First-principles data

We ran r²SCAN+rVV10 shifted to the HSE06 gap on triclinic ZnIn2Se3S [P1] and found that its long-wavelength limit of the optical refractive index n_∞ is 2.55, its ε_∞ is 6.50, its index of refraction at 589 nm is 2.87, its birefringence in the long-wavelength limit is 0.050, its optical anisotropy Δn (589 nm) is 0.157 and its E_onset (direct absorption, α = 1/μm) is 2.11 eV.

We ran r²SCAN with the coupling to phonons on monoclinic neodymium gallium carbide NdGaC [C2/m] and found that its electronic specific heat coefficient γ calculated with r2SCAN is 1.30 mJ/(mol K²).

When Cs2AgF8 [C2/m] is calculated with r²SCAN shifted to the HSE06 gap, the n_b(589 nm) is 1.04, the refractive index at 589 nm at 25° to the c axis is 1.29 and the refractive index at 589 nm in a direction 41° from the a axis is 2.51.

When WTeS on Mo0.5W0.5Te2 is calculated with r²SCAN+rVV10 with HSE06 band edges, the E_c(top layer) - E_c(bottom layer) is -0.665 eV.